DFT results

When rock-salt ScP is calculated with DFT (LDA), the unit-cell volume (8 atoms) is 140.6 Å³.

When TaNiSi2 (space group Pmn21) is calculated with DFT-PBE, the unit-cell volume is 107.4 Å³ and the number of formula units Z is 2.

When SrNi2P2 (space group I4/mmm) is calculated with DFT (r2SCAN), the unit-cell volume (10 atoms) is 167.8 Å³ and the volume per atom is 16.78 Å³.

We ran PBE+U on Li3Ni3MnO8 (space group C2/m) and found that its unit-cell volume is 279.0 Å³ and its number of atoms in the cell is 30.

When MoSSe (space group P-6m2, no. 187) is calculated with DFT (LDA), the unit-cell volume is 109.1 Å³, the number of formula units Z is 2 and the volume per atom is 18.19 Å³.

When spinel FeCr2S4 (space group Fd-3m) is calculated with hybrid DFT (HSE06), the unit-cell volume (Z = 8) is 1013 Å³ and the volume per atom is 18.09 Å³.

When MnP-type FeAs (space group Pnma) is calculated with DFT-PBE, the unit-cell volume is 111.4 Å³ and the number of atoms in the cell is 8.

We ran DFT (LDA) on AuRb4Br3 (space group Cmmm, no. 65) and found that its unit-cell volume (Z = 2) is 592.1 Å³.

We ran DFT-PBEsol on ScNaCs2I6 (space group Fm-3m, no. 225) and found that its unit-cell volume (Z = 4) is 1665 Å³.

When PdAuSn (space group I4mm) is calculated with SevenNet-0 (machine-learned potential), the unit-cell volume is 112.5 Å³, the number of formula units Z is 2 and the volume per atom is 18.76 Å³.

When ordered Si1.5Ge0.5C (space group P3m1, no. 156) is calculated with DFT (LDA), the unit-cell volume is 160.1 Å³ and the number of atoms in the cell is 12.

We ran DFT (r2SCAN) on RhFe2P (space group I-4, no. 82) and found that its unit-cell volume (32 atoms) is 397.1 Å³.

When Mg2Sc2Au3Zn (space group P-4m2) is calculated with DFT (r2SCAN), the unit-cell volume (8 atoms) is 145.2 Å³ and the volume per atom is 18.15 Å³.

When PrLuSe3 (space group Cmcm) is calculated with AM05, the unit-cell volume (Z = 4) is 511.8 Å³.

We ran DFT (r2SCAN) on Pt5Fe3Mn2 (space group P4/mmm, no. 123) (remark: not the ground state) and found that its unit-cell volume is 143.4 Å³ and its number of formula units Z is 1.

When In6Sr2Si (space group P-3m1, no. 164) is calculated with MACE-MPA-0 (machine-learned potential), the unit-cell volume is 249.1 Å³ and the number of formula units Z is 1.